With HSE06, we obtain for Be vacancy in CdBeS2 (space group I-42d) a (2+/0) charge transition level above the VBM of 0.79 eV, a (2+/0) charge transition level below the CBM of 2.73 eV, a (0/2-) charge transition level above the VBM of 1.34 eV and a (0/2-) charge transition level below the CBM of 2.18 eV.
Calculations on C at an interstitial site (Cᵢ) in Ta₂₈.₅₇O₇₁.₄₃ glass (mean over sites) with HSE06 (remark: this method failed its lab check; a learned potential made the glass; often metastable) yield a (-/3-) charge transition level above the VBM of 4.05 eV and a (-/3-) charge transition level below the CBM of 0.83 eV.
With HSE06, we obtain for a Mg vacancy (V_{Mg}) in MgCN₂ (space group P6₃/mmc) (remark: further charges may be stable) a (-/2-) charge transition level above the VBM of 0.94 eV and a (-/2-) charge transition level below the CBM of 4.03 eV.
Calculations on a Cd vacancy (V_{Cd}) in CdGeP₂ chalcopyrite with r2SCAN with HSE06 band edges yield a (2+/+) charge transition level above the VBM of 0.29 eV and a (2+/+) charge transition level below the CBM of 1.38 eV.
Calculations on Mg on Al's site in Li3AlF6 (space group Pna21) with r2SCAN with HSE06 band edges (remark: further charges may be stable) yield a (0/-) charge transition level above the VBM of 3.32 eV and a (0/-) charge transition level below the CBM of 7.38 eV.
With r2SCAN+rVV10 with HSE06 band edges, we obtain for a Li substitutional on Sn (Li_{Sn}) in Bi₃InSn₂Se₈ (space group C2/m) a (+/-) charge transition level above the VBM of 0.17 eV and a (+/-) charge transition level below the CBM of 0.48 eV.
With HSE06, we obtain for an As substitutional on Te (As_{Te}) in α-GeTe a (0/-) charge transition level above the VBM of 0.00 eV and a (0/-) charge transition level below the CBM of 0.73 eV.
With HSE06, we obtain for an Al substitutional on Ge (Al_{Ge}) in CaGe₄O₉ (space group C2) (site 4c at 0.22 0.29 0.32) a (0/-) charge transition level above the VBM of 1.09 eV and a (0/-) charge transition level below the CBM of 4.07 eV.
Calculations on a Zn-on-Se antisite defect (Zn_{Se}) in ZnBeSe₂ (space group I4̄2d) with HSE06 yield a (2+/+) charge transition level above the VBM of 1.58 eV, a (2+/+) charge transition level below the CBM of 2.03 eV, a (+/0) charge transition level above the VBM of 1.90 eV, a (+/0) charge transition level below the CBM of 1.71 eV, a (0/-) charge transition level above the VBM of 2.53 eV and a (0/-) charge transition level below the CBM of 1.08 eV.
Calculations on a Te substitutional on As (Te_{As}) in CdAs₂ (space group I4₁22) with r2SCAN+rVV10 with HSE06 band edges (remark: further charges may be stable) yield a (+/0) charge transition level above the VBM of 0.92 eV and a (+/0) charge transition level below the CBM of 0.01 eV.
Calculations on H at an interstitial site (Hᵢ) in cubic ZrW₂O₈ (space group P2₁3) with r2SCAN with HSE06 band edges yield a (+/0) charge transition level above the VBM of 4.10 eV, a (+/0) charge transition level below the CBM of 1.08 eV, a (0/-) charge transition level above the VBM of 4.24 eV and a (0/-) charge transition level below the CBM of 0.94 eV.
Calculations on S vacancy in rock-salt CdS (space group Fm-3m) with DD-RSH-CAM (remark: further charges may be stable) yield a (2+/+) charge transition level above the VBM of 1.56 eV, a (2+/+) charge transition level below the CBM of 0.01 eV, a (+/0) charge transition level above the VBM of 1.57 eV and a (+/0) charge transition level below the CBM of 0.00 eV.
With DD-RSH-CAM, we obtain for an O substitutional on As (O_{As}) in CdSb-type ZnAs a (+/-) charge transition level above the VBM of 0.38 eV and a (+/-) charge transition level below the CBM of 0.48 eV.
Calculations on a Cl substitutional on Se (Cl_{Se}) in ullmannite-type BiIrSe with r2SCAN with HSE06 band edges (remark: further charges may be stable) yield a (+/0) charge transition level above the VBM of 1.17 eV and a (+/0) charge transition level below the CBM of 0.01 eV.
Calculations on a W substitutional on Sb (W_{Sb}) in BiSb₃O₉ (space group P2₁/m) (site 2a at 0 0 0) with HSE06 yield a (+/0) charge transition level above the VBM of 3.26 eV, a (+/0) charge transition level below the CBM of 0.43 eV, a (0/-) charge transition level above the VBM of 3.49 eV and a (0/-) charge transition level below the CBM of 0.19 eV.
Calculations on a defect pair of a vanadium substitutional on Si and a C vacancy in 4H-SiC with r2SCAN yield a (2+/+) charge transition level above the VBM of -0.01 eV, a (+/0) charge transition level above the VBM of 1.04 eV, a (0/-) charge transition level above the VBM of 1.25 eV and a (-/2-) charge transition level above the VBM of 2.34 eV.
With HSE06, we obtain for a Li substitutional on Cd (Li_{Cd}) in Cu₂CdSiTe₂Se₂ (space group Fmm2) a (0/-) charge transition level above the VBM of 0.04 eV and a (0/-) charge transition level below the CBM of 1.14 eV.
With r2SCAN with HSE06 band edges, we obtain for H at an interstitial site (Hᵢ) in Ca₂V₂O₇ (space group C2/m) a (+/0) charge transition level above the VBM of 3.34 eV and a (+/0) charge transition level below the CBM of 1.44 eV.
With HSE06, we obtain for a P substitutional on Si (P_{Si}) in SiO₂ (space group I4̄2d) a (+/-) charge transition level above the VBM of 6.35 eV and a (+/-) charge transition level below the CBM of 1.36 eV.
Calculations on the O self-interstitial (Oᵢ) in PdSeO₃ (space group P2₁/m) with HSE06 (remark: further charges may be stable) yield a (0/-) charge transition level above the VBM of 0.50 eV, a (0/-) charge transition level below the CBM of 2.34 eV, a (-/2-) charge transition level above the VBM of 1.96 eV and a (-/2-) charge transition level below the CBM of 0.88 eV.
Calculations on an In vacancy (V_{In}) in InAl₂P₃ (space group Cc) with r2SCAN with HSE06 band edges (remark: further charges may be stable) yield a (2-/3-) charge transition level above the VBM of 1.69 eV and a (2-/3-) charge transition level below the CBM of 0.63 eV.
Calculations on an Al-on-Mg antisite defect (Al_{Mg}) in calcium ferrite-type MgAl₂O₄ with r2SCAN with HSE06 band edges yield a (+/0) charge transition level above the VBM of 5.83 eV, a (+/0) charge transition level below the CBM of 1.30 eV, a (0/-) charge transition level above the VBM of 6.28 eV and a (0/-) charge transition level below the CBM of 0.86 eV.
Calculations on a defect pair of a C substitutional on O and the Ga self-interstitial (C_{O}–Gaᵢ) in β-Ga₂O₃ with r2SCAN (remark: C_O–Ga_i(+7) may not be converged; C_O–Ga_i(+6) may not be converged) yield a (7+/6+) charge transition level above the VBM of 0.58 eV.
With HSE06, we obtain for an Al substitutional on Hf (Al_{Hf}) in Hf₂ON₂ (space group P1) (site 1a at 0.3 0.04 0.75) (remark: further charges may be stable) a (0/-) charge transition level above the VBM of 0.44 eV and a (0/-) charge transition level below the CBM of 2.72 eV.